DFT (PBEsol) predicts that NiPt2PdGe2 [P3m1, No. 156] has a unit cell volume (Z = 1) of 88.37 Å³.
DFT (PBEsol) gives Ga2In2NAs3 [R3m, No. 160] a volume of the conventional unit cell (hexagonal axes) of 537.3 Å³ and a number of formula units Z of 3.
r2SCAN meta-GGA predicts that Cu2Si2As2SeS [Pm] has a cell volume V (8 atoms) of 158.6 Å³.
r2SCAN-L predicts that Ti3Si5Ge [C2, No. 5] has a unit-cell volume (18 atoms) of 258.4 Å³.